DFT results

1. amorphous As28Ge8Te40Se24: r²SCAN+rVV10 (remark: a learned potential made the glass) harmonic heat capacity (100 K) 0.194 J/(g K), harmonic heat capacity (150 K) 0.223 J/(g K), harmonic heat capacity (200 K) 0.237 J/(g K), harmonic heat capacity (250 K) 0.244 J/(g K), harmonic heat capacity (300 K) 0.248 J/(g K), harmonic heat capacity (400 K) 0.252 J/(g K)
2. Ag1 H1 I1 [C2/m]: r²SCAN+rVV10 mean Bader basin volume (Ag) 21.5 Å³, mean Bader basin volume (H) 9.5 Å³, mean Bader basin volume (I) 43.0 Å³
3. MgTl2P2 [P63/mmc]: DFT (PBEsol) bulk modulus 51 GPa
4. ordered BeS0.2Te0.8 [R3m], +2% (10-10) biaxial strain, out-of-plane dimension fixed: HSE06 hybrid DFT lowest optical phonon at the zone centre (negative if imaginary) 49.31 cm⁻¹